DFT results

Compound & Space group & Functional & Plasma frequency [eV] & Rms Fermi velocity [×10⁵ m/s] & Resistivity times mean free path [×10⁻¹⁶ Ω m²] & Lowest plasma frequency [eV] & Highest plasma frequency [eV] & Resistivity times mean free path along best axis [×10⁻¹⁶ Ω m²] \\
\hline
Y$_{5}$In$_{2}$O$_{2}$ (yttrium indium oxide) & Imma & DFT (r2SCAN) & 1.89 & 2.72 & 39.2 & 1.58 & 2.38 & 25.3 \\
AgSn$_{2}$Bi intermetallic & P4/mmm & r²SCAN+rVV10 & 8.25 & 11.0 & 8.54 & 6.91 & 8.84 & 7.67 \\